Simulation summary

1. HfTi2N3 in I4/mmm, no. 139: DFT-PBEsol formation energy -1.94 eV per atom
2. magnesium tellurite in Pnma, no. 62: r2SCAN+rVV10 formation energy -1.92 eV per atom
3. NdFe4P12 in Im-3, no. 204: DFT-r2SCAN formation energy -0.54 eV per atom
4. TiSiN2O in P21: rSCAN (remark: doubtful: it includes the strain energy of another functional's geometry) formation energy -1.86 eV per atom